1. ThCr2Si2-type SrPd₂Sb₂ in I4/mmm: r²SCAN crystal density 7.59 g cm⁻³, decomposition energy ΔEd (compound minus competing phases) 13 meV/atom, atomisation energy per atom 3.83 eV/atom, density of states at the Fermi level 0.36 per eV per atom
2. LaMoBO₆ in P2₁: r2SCAN+rVV10 crystal density 4.97 g cm⁻³, decomposition energy ΔEd (compound minus competing phases) 4 meV/atom, atomisation energy per atom 6.60 eV/atom
3. orthorhombic perovskite yttrium indium oxide: r²SCAN crystal density 6.47 g cm⁻³, decomposition energy ΔEd (compound minus competing phases) 44 meV/atom, atomisation energy per atom 5.83 eV/atom
4. WPN3 in C2/c: r²SCAN crystal density 8.50 g cm⁻³, decomposition energy ΔEd (compound minus competing phases) -16 meV/atom, atomisation energy per atom 5.65 eV/atom, density of states at the Fermi level 0.05 per eV per atom
5. Ta₃BN in Pnma: PBE crystal density 14.88 g cm⁻³, decomposition energy ΔEd (compound minus competing phases) 37 meV/atom, atomisation energy per atom 8.03 eV/atom, density of states at the Fermi level 0.39 per eV per atom
6. Li₃Mn₂(PO₄)₃ in P1̄: r2SCAN+U crystal density 3.05 g cm⁻³, decomposition energy ΔEd (compound minus competing phases) 27 meV/atom
7. Nb2B in P-3m1: PBEsol crystal density 7.581 g cm⁻³, average nearest-neighbor distance 2.243 angstrom, a-axis length 3.159 angstrom, lattice parameter c 4.983 angstrom, mean distance d_avg of the 6 nearest atoms from the B site 2.243 angstrom
8. vanadium diboride in P6₃/mmc: PBE crystal density 4.81 g cm⁻³, atomisation energy per atom 6.61 eV/atom, density of states at the Fermi level 0.20 per eV per atom; vs expt.: VB2 (P6/mmm): cohesive energy 438.2 kcal/mol (derived from formation enthalpy at 298 K); VB2 (hexagonal, P6/mmm): density 5.066 g/cm³